{"formula": "PdCuSn4", "sg": "P4/mmm", "xc": "r2SCAN", "DOS within ~0.2 eV of E_F [states/eV per atom]": 0.317}
{"formula": "CoSn2", "sg": "I4/mcm", "case": "uniaxial strain ε = -0.75% along [001]", "xc": "r2SCAN", "DOS within ~0.2 eV of E_F [states/eV per atom]": 0.439, "energy difference ΔE with respect to the unstrained lattice [meV per atom]": 0.513, "uniaxial stress σ (positive in tension) [GPa]": -1.395}
{"formula": "Zr3Co", "sg": "Cmcm", "case": "+2.25% shear strain between [010] and [001]", "xc": "r²SCAN+SOC", "DOS within ~0.2 eV of E_F [states/eV per atom]": 1.167}
{"formula": "BaAlBr6", "sg": "Fm-3m", "case": "pressure: 1.5 GPa", "xc": "r2SCAN", "DOS within ~0.2 eV of E_F [states/eV per atom]": 1.213}
{"formula": "Nb2PtAl3", "sg": "Cmmm", "xc": "PBEsol", "DOS within ~0.2 eV of E_F [states/eV per atom]": 0.323}
{"formula": "CrRh2", "sg": "P6_3/mmc", "case": "(11-20) biaxial strain, ε = -1%", "xc": "LDA", "DOS within ~0.2 eV of E_F [states/eV per atom]": 0.776, "energy difference ΔE with respect to the unstrained lattice [meV per atom]": 5.196, "average in-plane stress (σ_xx + σ_yy)/2 (tensile > 0) [GPa]": -6.555}
{"formula": "Ca2NiP", "sg": "Amm2", "xc": "LDA", "DOS within ~0.2 eV of E_F [states/eV per atom]": 0.620, "mean Fermi velocity ⟨v_F⟩ [10⁵ m/s]": 2.622}
{"formula": "Fe4Pd3Ni", "sg": "I4/mmm", "xc": "SOGGA11", "DOS within ~0.2 eV of E_F [states/eV per atom]": 0.681, "DOS spin polarization near E_F [%]": -48.15, "maximum local spin moment [μ_B]": 2.766}